1. BaMgBiF (P4/nmm, tetragonal), Nd on the Ba site (NdBa), Δμ at the growth limit of lowest defect ΔHf: r2SCAN+rVV10 with HSE06 band edges formation energy at the VBM for charge state +1 -0.32 eV, formation energy at the VBM for charge state 0 1.16 eV
2. Zn2SnSe4 (I-4, tetragonal), Zn on the Sn site (ZnSn), Δμ at the growth limit of lowest defect ΔHf: r2SCAN+rVV10 with HSE06 band edges (remark: further charges may be stable) formation energy at the VBM for charge state -1 2.26 eV, formation energy at the VBM for charge state -2 3.19 eV
3. SrNb2V2O11 (Cm), O vacancy, site 4b at 0.47 0.26 0.74, in the growth that favours it most: r2SCAN with HSE06 band edges (remark: further charges may be stable; By its imaginary polar vibration the perfect crystal would distort at 0 K, and these numbers are for the undistorted form) formation energy at the VBM for charge state +2 -4.85 eV, formation energy at the VBM for charge state +1 -1.60 eV
4. 2H-WSe2, Nb on the W site (NbW), Δμ at the growth limit of lowest defect ΔHf: r2SCAN+rVV10 with HSE06 band edges formation energy at the VBM for charge state 0 0.31 eV, formation energy at the VBM for charge state -1 0.40 eV
5. NASICON-type RbZr2(PO4)3, Ta on the Zr site (TaZr), Δμ at the growth limit of lowest defect ΔHf: r2SCAN with HSE06 band edges formation energy at the VBM for charge state +1 -3.59 eV, formation energy at the VBM for charge state -1 6.95 eV
6. LaV3O9 (P21/m, monoclinic), Zr on the La site (Zr(La)), Δμ at the growth limit of lowest defect ΔHf: r2SCAN with HSE06 band edges formation energy at the VBM for charge state +1 -0.77 eV, formation energy at the VBM for charge state 0 1.90 eV
7. Sr3Mg2Cu2As4 (P-3m1, trigonal), Cu vacancy (VCu), Δμ at the growth limit of lowest defect ΔHf: r2SCAN with HSE06 band edges formation energy at the VBM for charge state 0 0.15 eV, formation energy at the VBM for charge state -1 0.17 eV
8. CaCuAs (P63/mmc, hexagonal), Cu on the Ca site (CuCa), Δμ at the growth limit of lowest defect ΔHf: r2SCAN with HSE06 band edges formation energy at the VBM for charge state 0 0.67 eV, formation energy at the VBM for charge state -1 0.68 eV